According to PET-OMat-S (machine-learned potential), MgAg2 (space group Fd-3m) has a unit-cell volume of 477.1 Å³, a number of atoms in the cell of 24 and a volume per atom of 19.88 Å³.

At the DFT-r2SCAN level, VW6Mo5 (space group Immm) shows a volume of the conventional unit cell of 373.2 Å³ and a number of atoms in the cell of 24.

At the DFT-r2SCAN level, YIn5N6 (space group P31m) shows a cell volume V of 191.9 Å³, a number of formula units Z of 1 and a volume per atom of 15.99 Å³.

According to DFT-r2SCAN, valentinite (Sb2O3) has a unit cell volume of 342.2 Å³ and a number of atoms in the cell of 20.

According to PBEsol0, Al5P3Sb2 (space group R3m) has a cell volume (hexagonal axes) of 701.1 Å³ and a number of formula units Z of 3.

At the AM05 level, Sr2AgCuS2F2 (space group P-4m2) shows a unit cell volume of 139.4 Å³ and a number of atoms in the cell of 8.

At the GFN1-xTB (tight binding) level, In2AsP (space group P4/nmm) shows a unit-cell volume (8 atoms) of 157.8 Å³.

According to r2SCAN+rVV10, Sn4TeSe7 (space group P3m1) has a cell volume of 326.4 Å³ and a number of formula units Z of 1.

At the PBEsol+D3(BJ) level, Cs2RbKCl3F (space group Pm) shows a unit cell volume (Z = 1) of 256.1 Å³.

At the PBE+D3(BJ) level, MoNbSe4 (space group P-6m2) shows a unit-cell volume (6 atoms) of 122.3 Å³.

At the DFT-HSE06 level, Cd4Mg2STe5 (space group P3m1) shows a unit-cell volume of 394.8 Å³, a number of atoms in the cell of 12 and a volume per atom of 32.90 Å³.

At the DFT-r2SCAN level, Ca2CuIn (space group Amm2) shows a unit-cell volume of 4211 Å³ and a number of formula units Z of 40.

At the vdW-DF-cx level, Pd2AuAg (space group C2/m) shows a unit cell volume (8 atoms) of 126.4 Å³ and a volume per atom of 15.80 Å³.

According to DFT-r2SCAN, Sr5Zn6 (space group Cmmm) has a unit cell volume (22 atoms) of 653.4 Å³.

At the DFT-r2SCAN level, HfTiFe (space group Imma) shows a unit cell volume (12 atoms) of 196.7 Å³.

At the DFT-r2SCAN level, ScAg2 (space group I4/mmm) shows a conventional cell volume of 111.3 Å³, a number of atoms in the cell of 6 and a volume per atom of 18.55 Å³.

According to DFT-r2SCAN, HfZr4N4 (space group I4/m) has a unit cell volume (Z = 2) of 240.1 Å³ and a volume per atom of 13.34 Å³.

At the DFT-r2SCAN level, TiWS (space group P4/nmm) shows a cell volume V (6 atoms) of 98.52 Å³.

According to SevenNet-0 (machine-learned potential), Co2Ga3 (space group P-3m1) has a unit cell volume (Z = 1) of 68.53 Å³.

According to DFT (LDA), Nb3MoCo3 (space group P6mm) has a unit cell volume (7 atoms) of 94.86 Å³.

According to DFT-r2SCAN, Fe6C3N2 (space group R-3m) (remark: doubtful: a missing or small moment may come from starting with too little spin, or none) has a unit cell volume (hexagonal axes, 33 atoms) of 298.3 Å³ and a volume per atom of 9.040 Å³.

According to DFT (LDA), CdZnSe2 (space group R3m) has a unit cell volume (hexagonal axes) of 294.8 Å³ and a number of formula units Z of 3.

At the DFT-PBE level, ordered Cd0.5Mg0.5Te (space group R3m) shows a unit cell volume (hexagonal axes) of 423.6 Å³ and a number of atoms in the cell of 12.

At the r2SCAN+rVV10 level, Mn5Si3-type Y5Si3 shows a volume of the unit cell of 393.3 Å³ and a number of formula units Z of 2.